Calculated properties

Formula, Space group, Case, Functional, Remark, Result
La2InSi2, Pbam, -, r2SCAN+rVV10, -, compression modulus 67 GPa
MoSi2O6, No. 15, -, r2SCAN+U, -, volume magnetization μ0M 0.21 T
YSe2Cl2, No. 12, -, r2SCAN with spin–orbit coupling, -, hole-band spin splitting 0.00 meV; VB spin-splitting coefficient α 0.00 eV Å; CB spin splitting 0.00 meV; linear spin-splitting coefficient of the conduction band 0.00 eV Å
a-Si40N40O20, -, "In(Si), mean of the individual site values", r2SCAN, the same calculation in HSE06 failed its lab check in oxides; a learned potential made the glass, (0/-1) thermodynamic transition level above the valence band edge 0.31 eV; (-1/-2) thermodynamic transition level above the valence band edge 3.62 eV
Ag2NpO4, C2/m, -, r2SCAN, -, effective electron mass in the b direction 2.0 m₀; electron effective mass along c 14 m₀
Zr2TiBe3Si3, No. 193, -, r2SCAN, -, rigidity modulus 116 GPa; Young's modulus E 273 GPa
C21H14N2O3, No. 4, -, r2SCAN+rVV10, -, conduction-band effective mass 22.00 m₀
ordered Sn0.5Si0.5O2, No. 65, "(001) biaxial strain, ε∥ = -4.5%, ε⊥ = 0", QSGW, -, calculated minimum direct energy gap 7.114 eV
VB on F-terminated diamond(001), -, -, r2SCAN with HSE06 band edges, this method failed its lab check, barrier height ΦBn 1.56 eV; barrier height ΦBp 3.73 eV
HfPtAl, P-62m, -, r2SCAN, -, product of resistivity and electron mean free path along the least favourable axis 27.2 ×10⁻¹⁶ Ω m²
Sr3Sb2O, No. 63, -, r2SCAN+rVV10, -, unscreened Drude ħω_p 4.22 eV; lowest unscreened intraband plasma energy over electric-field directions 0.13 eV; lowest-energy plasmon 2.59 eV; width of the transparency window above the plasmon 0.28 eV; solar absorptance of an opaque sample 51 %
Ca6AsN2I3, No. 12, -, r2SCAN+rVV10 shifted to the HSE06 gap, -, "real part of the refractive index for E ∥ b at 589 nm 2.47; real part of the refractive index for E ∥ a at 589 nm 2.47; RI (λ = 589 nm, ⊥ ab plane) 2.50"